GaN | PBE | cell volume (4 atoms): 47.06 Å³
SnGeSSe [Pm] | rev-vdW-DF2 | unit-cell volume: 387.3 Å³ | number of formula units Z: 4 | volume per atom: 24.20 Å³
Cu3BiS4 [P-43m] | r2SCAN | volume of the unit cell: 161.9 Å³ | number of formula units Z: 1 | volume per atom: 20.23 Å³
Ba3SiBr2 [Immm] | r2SCAN+rVV10 | conventional cell volume (12 atoms): 461.0 Å³ | volume per atom: 38.42 Å³
BaH2 [Pnma] | optB88-vdW | conventional cell volume: 218.4 Å³ | number of atoms in the cell: 12 | volume per atom: 18.20 Å³
Ti6Mo2Al3Co [Cmmm] | PBEsol | unit cell volume (Z = 2): 362.8 Å³
Mn3PdAs [P-4m2] | r2SCAN | cell volume V (Z = 1): 99.52 Å³ | volume per atom: 19.90 Å³
TiMoSiC3 [P3m1] | optB88-vdW | unit cell volume: 146.8 Å³ | number of atoms in the cell: 12
Y2Cr3Sn5 [Cmcm] | r2SCAN | unit cell volume (Z = 16): 3587 Å³ | volume per atom: 22.42 Å³
LiYbRhSb [F-43m] | SevenNet-0 (machine-learned potential) | volume of the conventional unit cell: 289.9 Å³ | number of formula units Z: 4 | volume per atom: 18.12 Å³
PdPt3Ga2 [Pmc21] | r2SCAN | conventional cell volume: 178.0 Å³ | number of formula units Z: 2
Fe10O11 [P-1] | r2SCAN+U | unit cell volume (Z = 2): 438.5 Å³
KMnOSe [P4/nmm] | BEEF-vdW (remark: not the ground state) | volume of the unit cell (Z = 2): 184.0 Å³
Ba2ZrRuO6 [P4/mmm] | PBEsol (remark: not the ground state) | cell volume (Z = 1): 137.2 Å³
Au3Si4P4H [R3m] | r2SCAN | unit-cell volume (hexagonal axes): 730.8 Å³ | number of formula units Z: 3 | volume per atom: 20.30 Å³
NbSnS4 [P2/m] | optPBE-vdW | unit cell volume (Z = 1): 137.6 Å³ | volume per atom: 22.94 Å³
mitrofanovite Pt3Te4 [R-3m] | r2SCAN+rVV10 | unit-cell volume (hexagonal axes): 498.8 Å³ | number of atoms in the cell: 21
In2SbAl2P5 [I-4m2] | r2SCAN+SOC | conventional cell volume: 490.9 Å³ | number of formula units Z: 2 | volume per atom: 24.55 Å³
TiN [P63/mmc] | PET-MAD-S 1.6 (machine-learned potential) | volume of the conventional unit cell (Z = 2): 39.52 Å³ | volume per atom: 9.879 Å³
CuAlF4 [Cmmm] | SevenNet-l3i5+D3(BJ) (machine-learned potential) | volume of the conventional unit cell: 141.2 Å³ | number of formula units Z: 2
Mn2Ga [Fmmm] | r2SCAN | unit-cell volume (Z = 8): 374.0 Å³
LiMg2Cd2P3 [P21/m] | PBEsol | cell volume (Z = 2): 341.1 Å³
antifluorite K2O | r2SCAN+rVV10 | volume of the conventional unit cell: 252.7 Å³ | number of atoms in the cell: 12
Sc4SnAsTe2 [P2/m] | PBEsol | cell volume (Z = 1): 186.9 Å³